Crystal, Space group, Functional, Result
tetragonal Ni8In2As, P4/mmm, DFT (r2SCAN), energy above hull 33 meV/atom; cohesive energy 4.20 eV/atom; states at Fermi level 0.63 per eV per atom; unenhanced Sommerfeld coefficient 16.4 mJ/(mol K²); density 9.18 g/cm³
hexagonal LaIr3Ge2, P6/mmm, DFT (r2SCAN), energy above hull 9 meV/atom; cohesive energy 6.23 eV/atom; states at Fermi level 0.22 per eV per atom; unenhanced Sommerfeld coefficient 3.18 mJ/(mol K²); density 13.46 g/cm³; formation energy with spin-orbit coupling -0.700 eV/atom
triclinic MgFe(CO3)2, P-1, r2SCAN+U, vibrational entropy (50 K) 5 J/(mol K); vibrational entropy (100 K) 28 J/(mol K); vibrational entropy (200 K) 89 J/(mol K); vibrational entropy (298 K) 143 J/(mol K); vibrational entropy (600 K) 268 J/(mol K); vibrational entropy (1000 K) 380 J/(mol K)
AgMn2GeTe4, I-42m, r2SCAN+rVV10, isochoric heat capacity (50 K) 96.8 J/(mol K); isochoric heat capacity (100 K) 154.4 J/(mol K); isochoric heat capacity (200 K) 185.6 J/(mol K); isochoric heat capacity (298 K) 192.8 J/(mol K); isochoric heat capacity (600 K) 197.6 J/(mol K); isochoric heat capacity (1000 K) 199.2 J/(mol K)